Computed values

Calculations on NaLiS (sodium lithium sulfide) (space group #194) with r²SCAN+rVV10 yield a unit cell volume (6 atoms) of 103.9 Å³.
With vdW-DF-cx, we obtain for GePb4C (space group #156) a unit cell volume of 164.3 Å³ and a number of atoms in the cell of 6.
Calculations on Mg2Cu6C (magnesium copper carbide) (space group #225) with DFT (LDA) yield a unit cell volume (36 atoms) of 424.0 Å³ and a volume per atom of 11.78 Å³.
With DFT (r2SCAN), we obtain for Cu6AuSi (copper gold silicide) (space group #38) a unit-cell volume (Z = 2) of 198.2 Å³ and a volume per atom of 12.39 Å³.